DFT results

| compound | space group | functional | remark | result |
|---|---|---|---|---|
| germanium monosulfide | Cmcm, #63 | DFT (LDA) | - | unit cell volume (Z = 4) 147.6 Å³; volume per atom 18.45 Å³ |
| Li2AuGa | F-43m | DFT-PBEsol | - | unit-cell volume 231.1 Å³; number of formula units Z 4; volume per atom 14.45 Å³ |
| lead(II) sulfide | P4/nmm, #129 | DFT (LDA) | - | volume of the conventional unit cell 96.78 Å³; number of atoms in the cell 4 |
| In2PAs | Cm | GFN1-xTB (tight binding) | - | unit cell volume (24 atoms) 654.1 Å³ |
| K3Li2Be6F17 | R-3, #148 | r2SCAN+rVV10 | - | conventional cell volume (hexagonal axes) 1110 Å³; number of atoms in the cell 84 |
| VCu4In | P63mc, #186 | DFT-PBE | - | volume of the unit cell (Z = 2) 170.0 Å³ |
| PbMgS2 | R-3m, #166 | DFT-PBEsol | - | unit cell volume (hexagonal axes, Z = 3) 258.0 Å³ |
| beta-manganese dioxide | - | hybrid DFT (HSE06) | - | cell volume (Z = 2) 54.51 Å³; volume per atom 9.085 Å³ |
| Ba4MgTe5 | I4/mmm, #139 | DFT-PBEsol | - | unit-cell volume (20 atoms) 783.2 Å³; volume per atom 39.16 Å³ |
| CaMgRh4O8 | F-43m, #216 | MACE-MPA-0 (machine-learned potential) | - | volume of the unit cell 687.3 Å³; number of formula units Z 4; volume per atom 12.27 Å³ |
| cesium aluminum molybdate | P-3m1, #164 | r2SCAN+rVV10 | - | cell volume V (Z = 1) 210.7 Å³ |
| MgCoO2 | P21/m | r2SCAN+U | - | cell volume 152.2 Å³; number of formula units Z 4 |
| CaAgTeCl | R-3m | HSE06+D3 | - | unit cell volume (hexagonal axes, Z = 6) 631.8 Å³ |
| titanium nitride fluoride | Imma, #74 | r2SCAN+rVV10 | - | unit-cell volume 148.3 Å³; number of atoms in the cell 12 |
| Ti6CrSb2 | Amm2 | DFT-PBEsol | - | unit cell volume (18 atoms) 308.8 Å³ |
| TaW2Mo8 | C2/m, #12 | hybrid DFT (HSE06) | - | unit cell volume 345.0 Å³; number of formula units Z 2; volume per atom 15.68 Å³ |
| Pb3ZnSTe3 | R3m, #160 | PET-MAD-S 1.6 (machine-learned potential) | doubtful: this method may have relaxed the cell to another structure than the given one | unit-cell volume (hexagonal axes, 24 atoms) 737.0 Å³ |
| HoIr | Pm-3m | hybrid DFT (HSE06) | - | unit cell volume (Z = 1) 38.78 Å³ |
| Ba3SrPb2S8 | C2, #5 | DFT-PBEsol | - | unit-cell volume 808.3 Å³; number of formula units Z 2; volume per atom 28.87 Å³ |
| ScRh3 | Pm-3m, #221 | DFT (r2SCAN) | - | unit cell volume 59.12 Å³; number of atoms in the cell 4 |
| Ga5AlN4P2 | R3, #146 | DFT-PBEsol | - | unit-cell volume (hexagonal axes) 497.3 Å³; number of formula units Z 3 |
| SbGa3Al2N6 | Cm, #8 | DFT-PBE | - | cell volume (Z = 2) 295.9 Å³ |
| marcasite-type ruthenium diantimonide | - | AM05 | - | volume of the unit cell (6 atoms) 125.5 Å³ |
| V2SiO5 | P-1 | r2SCAN+U | - | volume of the unit cell (Z = 4) 334.1 Å³ |